Simulation summary

rVV10 gives SrPb2O2Br2 [C2/m] a volume of the conventional unit cell (Z = 2) of 365.1 Å³.

optB86b-vdW gives CsLiO [Cmce] a conventional cell volume of 470.6 Å³ and a number of atoms in the cell of 24.